{"compound": "Hf3PdCoNiAl3", "space_group": "P-6", "method": "DFT (PBEsol)", "unit cell volume (Z = 1) [Å³]": 141.2, "volume per atom [Å³]": 15.69}